Simulation summary

When the (10-1) surface of Ta12MoO33 (C2) is calculated with r2SCAN+rVV10, the surface ionization potential (IP) is 5.58 eV.

We ran r2SCAN on the (010) surface of Ba2GaLaSe5 (Ima2, orthorhombic) and found that its surface ionization potential (IP) is 4.64 eV.

We ran r2SCAN+rVV10 on the (102) surface of AlIn3N4 (I-42m, tetragonal) and found that its surface ionization potential (IP) is 5.43 eV.

We ran r2SCAN on the (301) surface of GeIn2S4 (Pnma, orthorhombic) (terminated by 2 S over 2 S and In, from the bulk band edges) and found that its surface ionization potential (IP) is 5.96 eV.

When the (100) surface of Ag2RaSe4Sn (I222, orthorhombic) (10.5 Å thick film) is calculated with HSE06 (remark: doubtful: the cells may differ in a second way, such as a distortion that only some of them made, so their differences needn't come from the stated change), the surface ionization potential (IP) is 5.73 eV.

When the (001) surface of PTl (P2_12_12_1, orthorhombic) is calculated with r2SCAN, the surface ionization potential (IP) is 3.84 eV.

When the (001) surface of PbSe (Cmcm) (ending in half a plane of PbSe over PbSe, from the bulk band edges) is calculated with HSE06, the surface ionization potential (IP) is 5.04 eV.

We ran r2SCAN+U+rVV10 on the (001) surface of rokühnite (FeCl2·2H2O) (terminated by Cl over 2 H, from the bulk band edges) and found that its surface ionization potential (IP) is 6.90 eV.

We ran r2SCAN on the (114) surface of Mg4SeTe3 (P-4m2, tetragonal) and found that its surface ionization potential (IP) is 6.11 eV.

When the (103) surface of BiInS3 (Pnma, orthorhombic) (terminated by BiS over S, 3 S, InS and BiIn, from the bulk band edges) is calculated with r2SCAN+rVV10, the surface ionization potential (IP) is 5.62 eV.

When the (11-1) surface of Bi2CaO4 (C2/c, monoclinic) (terminated by O over Bi, BiO, 2 O, O and Bi, from the bulk band edges) is calculated with r2SCAN, the surface ionization potential (IP) is 5.59 eV.

When the (100) surface of CdCs2GeTe4 (I-42m, tetragonal) (13.5 Å thick film) is calculated with HISS+SOC, the surface ionization potential (IP) is 5.58 eV.

We ran r2SCAN on the (001) surface of Cl4SrZn (I4_1/a, tetragonal) and found that its surface ionization potential (IP) is 7.92 eV.

When the (11-20) surface of AsGa2In2P3 (P3m1, trigonal) (10.1 Å thick film) is calculated with HSE06, the surface ionization potential (IP) is 5.53 eV.

We ran PBEsol on the (001) surface of ZnMoO4 (P2/c) (9.7 Å film) and found that its surface ionization potential (IP) is 7.74 eV.

When the (010) surface of marcasite-type RuSb2 (terminated by Sb over Ru, from the bulk band edges) is calculated with r2SCAN, the surface ionization potential (IP) is 5.09 eV.